{"compound": "MoGeSi", "space_group": "Pnma", "method": "r²SCAN, harmonic", "lowest Γ-point optical phonon frequency (r2SCAN, negative if imaginary) [cm^-1]": 147, "highest optical phonon frequency at the Gamma point calculated with r2SCAN without LO/TO splitting [cm^-1]": 387, "lowest wavenumber of the cell-doubling phonons calculated with r2SCAN (negative if imaginary) [cm^-1]": 94, "frequency of the leading phonon instability in r²SCAN (negative, 0 if no mode is unstable) [cm^-1]": 0, "highest frequency in the r²SCAN phonon dispersion [cm^-1]": 393, "centre of gravity of the r²SCAN vibrational density of states [cm^-1]": 238}
{"compound": "CsYO2", "space_group": "P63/mmc", "system": "at 10 GPa", "method": "r2SCAN meta-GGA", "bulk modulus B [GPa]": 131}
{"compound": "SrMn2P2", "space_group": "I4/mmm", "method": "r2SCAN meta-GGA", "⟨V_Bader⟩(Sr) [Å^3]": 19.5, "⟨V_Bader⟩(Mn) [Å^3]": 12.6, "⟨V_Bader⟩(P) [Å^3]": 27.0}
{"compound": "rubidium ozonide", "space_group": "P21", "system": "(010) surface", "method": "r2SCAN meta-GGA", "remark": "may be polar", "surface formation energy [J m-2]": 0.26}
{"compound": "NbSeTe", "system": "ultrathin sheet, bilayer, 180° twist, Se above a hollow site", "method": "rev-vdW-DF2", "electronic DOS in a window of about ±0.2 eV centered on the Fermi energy [states/eV per atom]": 1.009}
{"compound": "amorphous GaO (atomic ratio Ga:O = 40:60)", "system": "substitutional Li on the Ga site (LiGa), avg. over sites", "method": "HSE06 hybrid DFT", "remark": "this method missed its lab check; a learned potential made the glass; only 1 of 6 sites gave a value", "vertical (Franck–Condon) -2 → -1 transition level above the VBM [eV]": 0.38, "energy separation from the vertical -2 → -1 level up to the conduction band edge [eV]": 3.34}
{"compound": "ScLaZnIn", "space_group": "F-43m", "method": "MACE-MPA-0 (machine-learned potential)", "formation energy from the elements [eV per atom]": -0.37}
{"compound": "platinum disulphide", "space_group": "R-3m", "system": "substitutional Cr on the Pt site (CrPt)", "method": "r²SCAN+rVV10 with HSE06 band edges", "remark": "further charges may be stable", "no. of unpaired electrons for defect charge -1": 3}
{"compound": "In2Se2S", "space_group": "I41md", "method": "r²SCAN+rVV10", "remark": "without LO-TO splitting", "highest Γ-point phonon frequency [cm^-1]": 342}
{"compound": "SrLa2Pd4Ge4", "space_group": "Immm", "method": "r2SCAN meta-GGA", "Sr 4d partial density of states at the Fermi level per eV per Sr atom": 0.35, "La 5d partial density of states at the Fermi level per eV per La atom": 0.88, "La 4f partial density of states at the Fermi level per eV per La atom": 0.11, "Pd 4d partial density of states at the Fermi level per eV per Pd atom": 0.35, "Ge 4s partial density of states at the Fermi level per eV per Ge atom": 0.028, "Ge 4p partial density of states at the Fermi level per eV per Ge atom": 0.68}
{"compound": "NiAgIn4", "space_group": "P4/mmm", "system": "under an applied pressure of 6 GPa", "method": "DFT (PBEsol)", "volume [Å^3/atom]": 19.8}
{"compound": "Ag2HgSnTeSe3", "space_group": "Cm", "method": "HSE06 hybrid DFT", "calculated energy gap [eV]": 0.26}
{"compound": "TaxHo1−xB2 (x = 0.25)", "space_group": "P6/mmm", "system": "statistically disordered mixed crystal", "method": "r2SCAN meta-GGA", "enthalpy of mixing [meV per atom]": -42.0, "ΔH_mix/[x(1 − x)] [eV per shared site]": -0.671, "D_calc [g/cc]": 9.59, "(V − V_Vegard)/V_Vegard [%]": -1.4}
{"compound": "Ag3(SO4)F", "space_group": "P-43m", "method": "r2SCAN meta-GGA", "maximum phonon frequency [cm^-1]": 1121, "highest LO phonon frequency at Γ [cm^-1]": 1117, "average phonon frequency [cm^-1]": 332, "Debye temperature from the mean phonon frequency [K]": 636, "largest gap in the phonon spectrum [cm^-1]": 362, "ZPVE [meV per atom]": 61.7}
{"compound": "CrPd2Pt8", "space_group": "C2/m", "method": "r2SCAN meta-GGA", "mean net atomic charge of Cr from Bader analysis [e]": 1.23, "mean net atomic charge of Pd from Bader analysis [e]": 0.12, "mean net atomic charge of Pt from Bader analysis [e]": -0.18}
{"compound": "Mn2Co3Al", "space_group": "Cmmm", "system": "neutral vacant Co site (VCo), 2c site (0.5, 0, 0.5), under Co-rich conditions", "method": "r2SCAN meta-GGA", "energy of formation [eV]": 1.76}